First-principles data

1. Sc6SnGe2Te3 (C2/m): r²SCAN Te 5p electron count per atom (filled states) 4.7, occupied Te 5p band centre relative to E_F -3.59 eV
2. BaSrTa2O7 (Immm): r2SCAN shifted to the HSE06 gap static refractive index n(0) 2.02, clamped-ion dielectric permittivity ε(∞) 4.06, optical constant n at 589 nm 2.06, long-wavelength Δn 0.033, birefringence at 589 nm 0.031, Abbe number V_d 32
3. Tl2PtCl6 (Fm-3m), (111) surface, ending in TlCl3 over Pt, from the bulk band edges: r2SCAN+rVV10 surface ionisation energy 7.06 eV
4. C13H16I2N4O (P-1): r2SCAN+rVV10 computed smallest same-k valence-to-conduction gap with SOC 1.92 eV
5. Fe6GaAl5(010) (C2/m): r²SCAN E_vac − E_F 4.56 eV
6. danburite (CaSi2B2O8), (001)-oriented surface, outermost layer Si2O2, subsurface O, from the bulk band edges: HSE surface ionisation energy 8.76 eV
7. CrRu3Ga2 (P4/mmm): r²SCAN ε″ (interband, 0.5 eV) 59, ε″ (interband, 0.75 eV) 32, ε″ (interband, 1 eV) 28, ε″ (interband, 1.25 eV) 26, ε″ (interband, 1.5 eV) 30, ε″ (interband, 2 eV) 26
8. ErBi2O4Cl (P4/mmm), N on O's site, in the growth that favours it most: r2SCAN with HSE06 band edges ΔE_f(q = +3) with the Fermi energy at the VBM 0.42 eV, ΔE_f(q = +2) with the Fermi energy at the VBM 1.24 eV, ΔE_f(q = 0) with the Fermi energy at the VBM 3.50 eV, ΔE_f(q = -1) with the Fermi energy at the VBM 4.92 eV
9. Zr4In5Ga2 (P2/m): r²SCAN smallest gallium–gallium separation d_min 2.61 Å, shortest In–Ga bond length 2.84 Å, shortest Zr–Ga bond length 2.88 Å, smallest indium–indium separation d_min 2.96 Å
10. YNi4Cd (F-43m), +0.5% biaxial strain in the (001) plane: GGA-PBEsol volume 13.9 Å3/atom
11. TaNb4VC3 (P1), neutral C monovacancy (v_C) (next to 4 Nb and 2 Ta), 36-atom cell, from the pure elements: GGA-PBEsol energy of formation 2.88 eV
12. SrScS2 (R-3m): r²SCAN shear modulus 50.6 GPa, Young's modulus E 124 GPa, Poisson coefficient 0.23, mass density 3.75 g/cm^3, bulk modulus −V(∂P/∂V) 75.5 GPa, universal anisotropy factor A_U 0.71
13. largely disordered MoSr/a-HfO2, with 7 O/nm² at the interface: r²SCAN (remark: a learned potential made the glass; this method failed its lab check) eWF 3.258 eV
14. V3Cu2N (P4132): r²SCAN reflectance at a wavelength of 450 nm 55 %, reflectance at a wavelength of 550 nm 59 %, reflectance at a wavelength of 633 nm 61 %, reflectance at a wavelength of 650 nm 60 %
15. SrCaTe2 (R-3m): r2SCAN+rVV10 distance to the convex hull 6 meV/atom, atomization energy per atom 4.27 eV/atom, mass density 4.62 g/cm^3, formation enthalpy with spin-orbit coupling -1.968 eV/atom
16. amorphous Al84Si16 oxide: r²SCAN (remark: a learned potential made the glass) static relative permittivity ε_r 7.806
17. MnCu4ZnAl2 (P4/mmm), Cd-on-Al substitution (Cd_Al) (next to 8 Cu and 4 Mn), 1 in 8: PBEsol+DMFT long-time d-shell moment in the paramagnet (maximum over sites) 3.177 μB, maximum instantaneous local moment of a d shell 3.379 μB
18. Co7IrAs16O48 (C2/m): r2SCAN+U B_0 170 GPa
19. TaNbSi2P2 (P4mm): r²SCAN B_0 180 GPa
20. NbAsO4 (Pnna): HSE computed E_g 3.69 eV
21. Ta2CrB2 (P4/mbm): r2SCAN + SOC (remark: The undoped crystal's own electrons and holes change the coefficient by 10 μV/K or more up to 10²¹ per cm³ at 300 K, up to 10²¹ at 600 K and up to 10²¹ at 900 K, and the second set's often at heavier doping and lower temperature too. Those values hang on the overlap, and on giving electrons and holes the same relaxation time. r2SCAN can close a real gap) thermoelectric power of the undoped crystal parallel to the a axis at 300 K -8 μV/K, thermoelectric power of the undoped crystal parallel to the a axis at 600 K -10 μV/K, thermoelectric power of the undoped crystal parallel to the a axis at 900 K -13 μV/K, thermoelectric power of the undoped crystal parallel to the c axis at 300 K 22 μV/K, thermoelectric power of the undoped crystal parallel to the c axis at 600 K 28 μV/K, thermoelectric power of the undoped crystal parallel to the c axis at 900 K 25 μV/K
22. SrRuO3(010) on top of NbRh3(100): r2SCAN+rVV10 separation work 4.61 J/m^2, shortest interatomic distance across the interface 1.97 Å, Φ(SrRuO3) − Φ(NbRh3) -0.168 eV
23. SrLaAlS4 (P21/m): r²SCAN (remark: has imaginary modes) clamped-ion dielectric permittivity ε(∞) 5.01, n 2.24, birefringence Δn 0.089, R (below E_g) 0.146, optical polarizability 23.7 Å³ per formula unit, ω_LO,max 518 cm^-1
24. Gd2Co2Si5Ge (Amm2): GGA-PBEsol net magnetic moment μ 1.37 μB per atom